Task: estimate the DFT-r2SCAN result for Ti4Hf2Ge3N3 (C2/c).
Answer: field gradient Vzz (Hf) 1.07 ×10²¹ V/m², field gradient's asymmetry (Hf) 0.97, quadrupole coupling size (Hf) 86.9 MHz and highest NQR line (Hf) 16.8 MHz

Q: What does DFT-r2SCAN give for SnAlPd4Y2 (P-3m1)?
A: The field gradient Vzz (Sn) is 14.0 ×10²¹ V/m² and the field gradient's asymmetry (Sn) is 0.00.

Task: estimate the DFT-r2SCAN result for Ni7Cr (Fm-3m).
Answer: field gradient Vzz (Cr) 0.00 ×10²¹ V/m²

Q: What does DFT-r2SCAN give for YbTi2Al20 (Fd-3m)?
A: The field gradient Vzz (Yb) is 0.00 ×10²¹ V/m², the field gradient Vzz (Ti) is -3.19 ×10²¹ V/m², the field gradient's asymmetry (Ti) is 0.00, the quadrupole coupling size (Ti) is 19.0 MHz and the highest NQR line (Ti) is 4.08 MHz.

Q: What does DFT-r2SCAN give for ordered Na1.5Li0.5BiO3 (C2/m)?
A: The field gradient Vzz (Li) is 0.031 ×10²¹ V/m², the field gradient's asymmetry (Li) is 0.22, the quadrupole coupling size (Li) is 0.030 MHz, the highest NQR line (Li) is 0.015 MHz, the field gradient Vzz (Bi) is 6.62 ×10²¹ V/m² and the field gradient's asymmetry (Bi) is 0.28.

Task: estimate the DFT-r2SCAN result for ReHo3B7 (Cmcm).
Answer: field gradient Vzz (Re) -4.59 ×10²¹ V/m², field gradient's asymmetry (Re) 0.12, quadrupole coupling size (Re) 215 MHz and highest NQR line (Re) 64.4 MHz

Q: What does DFT-r2SCAN give for Al2ZnPt (Cmcm)?
A: The field gradient Vzz (Zn) is -7.00 ×10²¹ V/m², the field gradient's asymmetry (Zn) is 0.37, the quadrupole coupling size (Zn) is 20.6 MHz, the highest NQR line (Zn) is 6.04 MHz, the field gradient Vzz (Al) is 1.57 ×10²¹ V/m² and the field gradient's asymmetry (Al) is 0.89.

Task: estimate the DFT-r2SCAN result for Ga2Ag3Sc2 (Cmmm).
Answer: field gradient Vzz (Sc) -1.67 ×10²¹ V/m², field gradient's asymmetry (Sc) 0.71, quadrupole coupling size (Sc) 8.89 MHz, highest NQR line (Sc) 1.80 MHz, field gradient Vzz (Ga) 3.47 ×10²¹ V/m² and field gradient's asymmetry (Ga) 0.45

Q: What does r2SCAN+rVV10 give for La4SiBi2 (I-42d)?
A: The field gradient Vzz (La) is 7.02 ×10²¹ V/m², the field gradient's asymmetry (La) is 0.96, the quadrupole coupling size (La) is 34.9 MHz, the highest NQR line (La) is 6.75 MHz, the field gradient Vzz (Si) is 2.44 ×10²¹ V/m² and the field gradient's asymmetry (Si) is 0.00.

Q: What does DFT-r2SCAN give for NaLi3TiS4 (P-43m)?
A: The field gradient Vzz (Na) is 0.00 ×10²¹ V/m², the field gradient Vzz (Li) is -0.047 ×10²¹ V/m², the field gradient's asymmetry (Li) is 0.00, the quadrupole coupling size (Li) is 0.046 MHz, the highest NQR line (Li) is 0.023 MHz and the field gradient Vzz (Ti) is 0.00 ×10²¹ V/m².

Q: What does DFT-r2SCAN give for AlRu2B2 (I4/mmm)?
A: The field gradient Vzz (Ru) is -8.13 ×10²¹ V/m², the field gradient's asymmetry (Ru) is 0.00, the quadrupole coupling size (Ru) is 90.4 MHz, the highest NQR line (Ru) is 27.1 MHz, the field gradient Vzz (Al) is 0.47 ×10²¹ V/m² and the field gradient's asymmetry (Al) is 0.00.

Task: estimate the DFT-r2SCAN result for Zn2Cd2KP3 (R-3m).
Answer: field gradient Vzz (K) -1.30 ×10²¹ V/m², field gradient's asymmetry (K) 0.00, quadrupole coupling size (K) 1.89 MHz, highest NQR line (K) 0.946 MHz, field gradient Vzz (Cd) 15.9 ×10²¹ V/m² and field gradient's asymmetry (Cd) 0.00

Q: What does DFT-r2SCAN give for UAgCa2S5 (Cmc2_1)?
A: The field gradient Vzz (Ag) is -9.79 ×10²¹ V/m² and the field gradient's asymmetry (Ag) is 0.69.

Task: estimate the DFT-r2SCAN result for Sc3Ag2Al4 (C2/m).
Answer: field gradient Vzz (Ag) 9.86 ×10²¹ V/m² and field gradient's asymmetry (Ag) 0.14

Task: estimate the r2SCAN+U result for Cu3AgLi4F12 (Im-3).
Answer: field gradient Vzz (Li) 0.03 ×10²¹ V/m², field gradient Vzz (Ag) 0.00 ×10²¹ V/m², field gradient Vzz (Cu) -17.2 ×10²¹ V/m², field gradient's asymmetry (Cu) 0.11, quadrupole coupling size (Cu) 91.8 MHz and highest NQR line (Cu) 46.0 MHz

Q: What does r2SCAN+U give for IrCoZnO6 (P-31c)?
A: The field gradient Vzz (O) is -5.73 ×10²¹ V/m², the field gradient's asymmetry (O) is 0.39, the quadrupole coupling size (O) is 3.55 MHz and the highest NQR line (O) is 1.03 MHz.